Computed values

| Compound | Symmetry | Method | σ_abs/V for a small spherical nanoparticle in water at λ = 400–700 nm [μm²/μm³] | σ_abs/V for a small spherical nanoparticle in water at λ = 700–1350 nm [μm²/μm³] |
|---|---|---|---|---|
| cubic Sr4Ta3VO12 | Im-3m | r2SCAN+U | 19 | 6.6 |
| orthorhombic Mg3Rh2Au | Cmmm | r2SCAN meta-GGA | 21 | 4.7 |
| orthorhombic CaMgAg | Cmcm | r2SCAN meta-GGA | 29 | 3.5 |
| hexagonal Y3RhAg2In3 | P-62m | r2SCAN meta-GGA | 17 | 7.3 |
| HfZrBi4 | P2/m | r2SCAN+rVV10 | 9.7 | 4.2 |
| SrAgZn2 | R3m | r2SCAN meta-GGA | 41 | 4.5 |
| tetragonal Ru2ZrGa | P4/mmm | r2SCAN meta-GGA | 8.5 | 6.4 |
| monoclinic ScZrTe3 | C2/m | r2SCAN+rVV10 | 15 | 7.7 |
| tetragonal Mg4Rh3Pd | I4/mmm | r2SCAN meta-GGA | 23 | 6.2 |
| rhombohedral Zr4RhCu3 | R-3m | r2SCAN meta-GGA | 22 | 4.9 |
| tetragonal ordered MnFeNiGa0.5Al0.5 | P-4m2 | r2SCAN meta-GGA | 14 | 5.4 |
| rhombohedral BiCoSe2 | R-3m | r2SCAN meta-GGA | 17 | 5.7 |
| cubic HfAgAuZn | F-43m | r2SCAN meta-GGA | 19 | 4.6 |
| rhombohedral YSc2Cu2Ga2 | R-3m | r2SCAN meta-GGA | 19 | 4.6 |
| La2PdCu3Sn4 | P-4m2 | r2SCAN meta-GGA | 19 | 6.8 |
| orthorhombic Co3Ga | Immm | r2SCAN meta-GGA | 20 | 5.0 |